DFT results

With PET-OMAD-S (machine-learned potential), we obtain for Pd4Al3In5 (P-43m) a conventional cell volume (12 atoms) of 238.0 Å³.

With r2SCAN, we obtain for ordered Al$_{0.8}$Ga$_{0.2}$P$_{0.4}$As$_{0.6}$ (Cm) a unit cell volume of 436.9 Å³, a number of atoms in the cell of 20 and a volume per atom of 21.84 Å³.

Calculations on TiSnS$_3$Se (P3m1) with PET-OMat-S+D3(BJ) (machine-learned potential) yield a unit cell volume (6 atoms) of 127.8 Å³.

Calculations on MoCl$_4$ (Immm) with r²SCAN+rVV10 yield a unit-cell volume (20 atoms) of 464.0 Å³.